Simulation summary

AlIn₅P₆ (P4̄m2, #115) by GFN1-xTB (tight binding) → unit cell volume (12 atoms) 307.1 Å³
CsSi₂₁As₃ (Pm, #6) by DFT (r2SCAN) → unit cell volume (Z = 1) 582.2 Å³, volume per atom 23.29 Å³
half-Heusler BiPtY by DFT (LDA) → unit cell volume (Z = 4) 285.6 Å³
GeCSi₁₀ (Cm, #8) by GFN1-xTB (tight binding) → unit-cell volume (Z = 2) 484.4 Å³
CaLaZnNbO6 (P1) by hybrid DFT (HSE06) → conventional cell volume 124.4 Å³, number of atoms in the cell 10
AgZn2O(BO3) (P21/c) by DFT (r2SCAN) → volume of the conventional unit cell 442.2 Å³, number of atoms in the cell 32
CuAg₈ (P1̄, #2) by PET-MAD-S 1.6 (machine-learned potential) → volume of the conventional unit cell 151.2 Å³, number of atoms in the cell 9, volume per atom 16.80 Å³
Au₃Sr (R3̄m, #166) by PET-OMat-S (machine-learned potential) → volume of the conventional unit cell (hexagonal axes) 296.7 Å³, number of formula units Z 3